We ran r²SCAN+DMFT at 600 K, paramagnetic on Ni2Pd3 (I4/mmm) (double counting: following, bands: r2scan, kelvin: 600) and found that its computed paramagnetic-phase band gap from dynamical mean-field theory is 0.0 eV.
We ran r²SCAN+DMFT at 600 K with U = 8 eV, paramagnetic on the scandium vanadium oxide ScVO3 (No. 62) (u: 8.0, double counting: following, bands: r2scan, kelvin: 600) and found that its computed paramagnetic-phase band gap from dynamical mean-field theory is 1.8 eV, its max. long-lived local moment m_z (DMFT, PM phase) is 1.92 μB and its maximum DMFT instantaneous local moment √⟨m_z²⟩ is 2.11 μB.